beta-TaON (space group P2_1/c), interstitial oxygen (O_i) by HSE06 hybrid DFT → transition level above valence band (+4/+3) 0.66 eV, transition level below conduction band (+4/+3) 2.49 eV, transition level above valence band (+3/+2) 0.81 eV, transition level below conduction band (+3/+2) 2.34 eV
Nb3CrGa2C2 (space group P3m1) by r2SCAN meta-GGA → interband ε2 (0.5 eV) 55, interband ε2 (0.75 eV) 42, interband ε2 (1 eV) 32, interband ε2 (1.25 eV) 26, interband ε2 (1.5 eV) 22, interband ε2 (2 eV) 20
Cu3AsO4 (space group I-42m), (103) facet by r2SCAN meta-GGA (remark: perhaps lowered by a distortion) → surface energy 0.11 J/m2
HfGeSe4 (space group I41/a) by HISS (remark: doubtful) → theoretical band gap 0.31 eV
SrPdGaAl (space group R3m) by r2SCAN meta-GGA → states at the Fermi level per eV per atom of its element (Sr 4d) 0.57, states at the Fermi level per eV per atom of its element (Pd 4d) 0.26, states at the Fermi level per eV per atom of its element (Ga 4s) 0.041, states at the Fermi level per eV per atom of its element (Ga 4p) 0.53, states at the Fermi level per eV per atom of its element (Al 3p) 0.52
TiCu4ZnAl2 (space group I4_1/amd) by r2SCAN meta-GGA → mean interband ε2 from 800 to 2500 nm 43
BaCaBeSb2 (space group Cmc2_1), (100) biaxial strain, ε∥ = +1.6%, ε⊥ = 0 by r2SCAN meta-GGA (remark: without LO-TO splitting) → highest zone-center phonon 345 cm-1
ordered Mg0.25Zn0.25Cd0.25Hg0.25Se (space group I-4) by MS-PBEl → electron effective mass 0.10 m_e